Simulation summary

According to r²SCAN+rVV10, K2AgAu (space group #63) has a net moment per formula unit of 0.00 μB. At the r2SCAN level, titanium oxydifluoride (space group #152) shows a net moment per formula unit of 0.00 μB. At the rev-vdW-DF2 level, zirconium silicon telluride (space group #129) shows a net moment per formula unit of 0.00 μB. According to r²SCAN+rVV10, CoRhFeGa (space group #47) (remark: another spin order may be lower) has a net moment per formula unit of 4.93 μB. At the r²SCAN+rVV10 level, Cr2SiSe5 (space group #2) (remark: the magnetic order is undecided) shows a net moment per formula unit of 6.0 μB. According to LDA, HfTa2VS8 (space group #10) (remark: another spin order may be lower) has a net moment per formula unit of 1.47 μB. According to r2SCAN, NaRh6Ge4 (space group #187) has a net moment per formula unit of 0.00 μB. According to r²SCAN+rVV10, KLiCdTe2 (space group #36) has a net moment per formula unit of 0.00 μB.